PbSiGe2 [Cm, #8] was studied in PBEsol, where its conventional cell volume (Z = 6) equals 637.6 Å³.
Within PBEsol, NbRh [P2/m, #10] is found to have a conventional cell volume (Z = 3) of 92.00 Å³ and a volume per atom of 15.33 Å³.
Al5As4P [I-4] was studied in PBEsol, where its conventional cell volume equals 448.9 Å³ and its number of atoms in the cell equals 20.
Within LDA, SiC [Imm2, #44] is found to have a conventional cell volume of 126.8 Å³ and a number of formula units Z of 6.
Sr2CdSb2 [Cmc21, #36] was studied in HSE06, where its conventional cell volume equals 682.7 Å³, its number of atoms in the cell equals 20 and its volume per atom equals 34.13 Å³.
Within r2SCAN, Ag2ScGe [P4/mmm, #123] is found to have a conventional cell volume of 73.03 Å³ and a number of atoms in the cell of 4.
AlB2-type TiB2 [P6/mmm] was studied in vdW-DF-cx, where its conventional cell volume equals 25.41 Å³, its number of atoms in the cell equals 3 and its volume per atom equals 8.470 Å³.
TaCo4 [I4/m] was studied in EAM (force field), where its conventional cell volume equals 121.5 Å³ and its number of atoms in the cell equals 10.
Within PBEsol, Ca2InGe2 [P4/mbm, #127] is found to have a conventional cell volume (10 atoms) of 233.8 Å³.
TiO2 [I41/amd] was studied in PBEsol, where its conventional cell volume (12 atoms) equals 290.4 Å³.
Within r2SCAN, B2 MgAg [Pm-3m, #221] is found to have a conventional cell volume (2 atoms) of 36.07 Å³.
Within r²SCAN+U, LiCrV2O4 [Cmmm] is found to have a conventional cell volume (16 atoms) of 153.1 Å³.
Within WC, SrAu2Zn2 [I4/mmm, #139] is found to have a conventional cell volume (10 atoms) of 209.5 Å³.
Within PBEsol, ScTi3P2 [I4mm, #107] is found to have a conventional cell volume (Z = 2) of 181.5 Å³ and a volume per atom of 15.12 Å³.
ScPb2BiO6 [Pmm2, #25] was studied in r2SCAN, where its conventional cell volume (Z = 1) equals 145.8 Å³.
Within PBEsol, wurtz-stannite AgCd2GaSe4 is found to have a conventional cell volume of 419.0 Å³ and a number of atoms in the cell of 16.
Within r²SCAN+rVV10, C17H12N6O3S2 [C2/c, #15] is found to have a conventional cell volume of 1717 Å³ and a number of formula units Z of 4.
Within r2SCAN, Ba2CuTiN3 [Pmma, #51] is found to have a conventional cell volume of 261.7 Å³ and a number of formula units Z of 2.
Na3Sc2SbSe6 [C2/m, #12] was studied in r2SCAN, where its conventional cell volume (24 atoms) equals 575.0 Å³ and its volume per atom equals 23.96 Å³.
cubic HfO2 [Fm-3m] was studied in PBE, where its conventional cell volume (Z = 4) equals 130.5 Å³.
Ti2InN MAX phase was studied in LDA, where its conventional cell volume (Z = 2) equals 110.0 Å³ and its volume per atom equals 13.75 Å³.
Within HISS, Cd3ZnSeTe3 [R3m, #160] is found to have a conventional cell volume (hexagonal axes) of 756.6 Å³ and a number of atoms in the cell of 24.
MgMnSe2 [Pmma, #51] was studied in r2SCAN, where its conventional cell volume (8 atoms) equals 161.9 Å³.
Sc3ZrC2NH2 [R3m, #160] was studied in r2SCAN, where its conventional cell volume (hexagonal axes) equals 307.8 Å³ and its number of atoms in the cell equals 27.